Computed values

## germania (GeO2) [C2/m]
B3LYP results
total magnetic moment per formula unit: 0.00 μB

## MgPd14Sn [P4/mmm]
r2SCAN results
magnetic moment per formula unit: 0.00 μB

## Co2Fe2Ni [C2/m]
vdW-DF-C09 results
remark: another spin order may be lower
magnetic moment: 9.07 μB/formula unit

## Ruddlesden-Popper strontium orthostannate [I4/mmm]
r2SCAN results
magnetic moment: 0.00 μB/formula unit

## La2NiO4 [I4/mmm]
PBEsol results
remark: other calculations of this phase find no net moment
total magnetic moment: 0.75 μB/formula unit

## CaNb2O4 [Pbcm]
PBEsol results
total spin moment: 0.00 μB/formula unit

## N2TeZr2 [P63/mmc]
HSE06 results
total spin moment per formula unit: 0.00 μB

## Co2NbRu3 [P-6m2]
PBEsol+SOC results
remark: another spin order may be lower
total magnetic moment per formula unit: 2.45 μB

## Br4Cl2GaLa [P2]
HSE06 results
total spin moment per formula unit: 0.00 μB

## Mo8N12Ni3 [C2/m]
r2SCAN results
remark: the magnetic order is undecided
net magnetic moment: 1.89 μB/formula unit

## copper cobaltite (CuCo2O4) [Imma]
r2SCAN results
total magnetic moment per formula unit: 0.00 Bohr magnetons

## SrCaPb [F-43m]
r2SCAN results
net moment per formula unit: 0.00 μB

## Cu2MnRh5 [I4/mmm]
r2SCAN results
remark: other calculations of this phase find no net moment
magnetic moment: 2.63 μB per formula unit

## Na3NbSe4 [Pmn21]
r²SCAN+rVV10 results
net moment per formula unit: 0.00 μB

## FeCo2 [P-3m1]
PBEsol results
total magnetic moment: 5.93 μB per formula unit

## O28RuSi7Y8 [Cm]
r²SCAN0 results
total magnetic moment: 2.00 μB per formula unit

## CsHfON [I212121]
r2SCAN results
net magnetic moment: 0.00 μB per formula unit

## CdSSeZn [P2221]
r2SCAN results
total magnetic moment: 0.00 μB per formula unit

## Cs3Bi [Cmcm]
PBE results
magnetic moment per formula unit: 0.00 μB

## Ni5Sc [P6/mmm]
PBE results
total magnetic moment per formula unit: 1.48 Bohr magnetons

## double perovskite Ba2O6PrTa [C2/m]
r2SCAN results
remark: 4f moments left out
magnetic moment: 0.00 μB per formula unit

## Co3O8Sr2Y [I4/mcm]
PBE+U results
magnetic moment: 0.00 μB/formula unit

## Ba8La15O32Ti [C2/m]
HSE06 results
remark: the magnetic order is undecided
net magnetic moment: 1.00 μB/formula unit

## C3Ho2Re2 [C2/m]
r2SCAN results
remark: 4f moments left out
total spin moment: 0.00 μB/formula unit